- Ir$_{9}$O (P2$_{1}$/m): r²SCAN crystal density 20.56 g/cm^3, E$_{compound}$ − E$_{competing}$ phases 168 meV per atom, crystal binding energy relative to isolated atoms 6.67 eV atom⁻¹, density of states at the Fermi level 0.87 per eV per atom
- Eu$_{2}$BN$_{2}$Br (R$\bar{3}$m), 300 K: r²SCAN median heat-carrier speed in the most thermally conductive direction 1.4 km s⁻¹, τ$_{median}$ of heat carriers along the axis of largest κ 11 ps
- Mg$_{6}$ZnGa (Amm2), indium substituting for gallium ($\mathrm{In_{Ga}}$), 1-in-8 replacement: optB86b-vdW density of electronic states g(E) within roughly 0.4 eV on either side of the Fermi level 0.387 states/eV per atom
- ZrPdZn (P63/mmc): r²SCAN (remark: metallic, and in good metals electrons carry most of the heat) bulk modulus divided by modulus of rigidity 2.86, v$_{l}$ 4.76 km s⁻¹, shear wave velocity 2.32 km s⁻¹, mean acoustic wave velocity 2.61 km s⁻¹, Debye temperature θ$_{D}$ 305 K, lower limit of lattice thermal conductivity 0.80 W/(m K)
- Pt3Sn(111) on BeO(10−10) (wurtzite structure): r2SCAN+rVV10 with HSE06 band edges barrier height Φ$_{Bn}$ 5.74 eV
- Sc$_{2}$HfCo$_{5}$B$_{2}$ (P4/mbm): r²SCAN magnetization M 0.0 Bohr magnetons per atom
- ordered Ge$_{0.5}$Si$_{0.5}$O$_{2}$ (P3$_{1}$21), fluorine substituting for oxygen ($\mathrm{F_{O}}$), 6c (0.13, 0.72, 0.79): r2SCAN with HSE06 band edges PL band width W(300 K) for hole capture by the 0 state 0.93 eV
- Ba$_{2}$PtCuZn$_{6}$ (R$\bar{3}$m): r²SCAN spectral reflectance R(λ) at 450 nm 43 %, spectral reflectance R(λ) at 550 nm 58 %, spectral reflectance R(λ) at 633 nm 59 %, spectral reflectance R(λ) at 650 nm 59 %
- Hf$_{3}$N$_{2}$ (R3m): r²SCAN D(E$_{F}$) 0.48 per eV per atom
- anatase TiO2 (I41/amd), N on O's site next to a vacancy of O: HSE (remark: N_O–v_O(+1) is lower with its parts further apart; a level of N_O–v_O may be missing) E$_{b}$ for ($\mathrm{N_{O}}$-$\mathrm{V_{O}}$)[+1] formed from $\mathrm{N_{O}}$[-1] + $\mathrm{V_{O}}$[+2] (energy released on pairing) 0.15 eV
- Sr$_{3}$Zn$_{2}$Ge$_{4}$ (C2/m): r²SCAN temperature coefficient of resistivity at room temperature 0.35 % per K, electrical resistivity at 77 K 19 micro-ohm cm, resistivity of a 8 nm nanowire along the most favorable of the three axes at room temperature 66 micro-ohm cm, electronic mean free path λ at room temperature weighted by contribution to the current 5.8 nm, τ$_{Drude}$ (300 K) 10 fs, electronic thermal conductivity from the Wiedemann–Franz law at room temperature 7.7 W/(m K)
- Mg$_{2}$IrSn (P6$_{3}$/mmc): r²SCAN width of the hyperbolic frequency range 0.01 eV, average imaginary part of the interband relative permittivity (800–2500 nm) 14
- Y$_{4}$SnCBi (Cmcm): r²SCAN shear elastic modulus 39.9 GPa, Young's modulus E 100 GPa, Poisson's ratio (μ) 0.26, crystal density 6.25 g/cm^3, K 69.2 GPa, universal anisotropy index A^U 0.93
- ScTe$_{3}$ (Cmcm), sheet, thickness 1 layer: N12-SX calculated bandgap 0.0 eV
- BiTaW$_{2}$O$_{10}$ (Amm2): r²SCAN atomic volume 14 Å3/atom
- Ti$_{2}$As, (001) film, approx. thickness 14 Å, Zr instead of the outermost Ti: GGA-PBEsol ⟨d$_{NN}$⟩ 2.606 angstrom, thickness between the outermost atoms 12.23 angstrom, nearest-neighbor distance between a substituted site and the rest of the film 2.655 angstrom